r2SCAN predicts that InRhTi (P6̄2m) has a net magnetic moment of 0.0 μB/atom.

r2SCAN predicts that Zn₂Rh₃Sb (P3̄m1) has a net magnetic moment of 0.0 μB/atom.

HSE06 predicts that Ga₂Mg₂CaN₄ (P4₂/m) has a net magnetic moment of 0.0 μB/atom.

r2SCAN gives Mn4GaSnC2 (P-6m2) a net magnetic moment of 0.0 μB/atom.

r2SCAN+rVV10 gives rubidium metaarsenite (Pbcm) a net magnetic moment of 0.0 μB/atom.

HSE06+D3 predicts that skippenite (Bi₂TeSe₂) has a net magnetic moment of 0.0 μB/atom.

r2SCAN+rVV10 gives In₂FeTe₄ (P3̄m1) a net magnetic moment of 0.0 μB/atom.

r2SCAN gives Sr2PuO5 (C2/c) a net magnetic moment of 0.0 μB/atom.

r2SCAN gives NbInO₃ (Pca2₁) a net magnetic moment of 0.0 μB/atom.

r2SCANh predicts that Ga₉In₉AuCu₁₇O₃₆ (P3m1) has a net magnetic moment of 0.0 μB/atom.

r2SCAN gives Ni₄AuSr (P6̄m2) a net magnetic moment of 0.3 μB/atom.

r2SCAN+U predicts that La5NiFe4O15 (C2/m) has a net magnetic moment of 0.2 μB/atom.

PBEsol predicts that NiVLa₂O₆ (R3̄) (+1% biaxial strain in the (0001) plane) (remark: not the ground state) has a net magnetic moment of 0.2 μB/atom.

r2SCAN+rVV10 gives C₁₂H₁₄CoF₂N₂O₈ (C2/m) a net magnetic moment of 0.1 μB/atom.

r2SCAN gives K2Si2O5 (I4/mcm) a net magnetic moment of 0.0 μB/atom.

r2SCAN+rVV10 predicts that antifluorite Mg2Ge (Fm-3m) has a net magnetic moment of 0.0 μB/atom.